Simulation summary

orthorhombic GeO8Sn3 [#71]
functional: DFT (r2SCAN)
volume of the unit cell (24 atoms): 274.6 Å³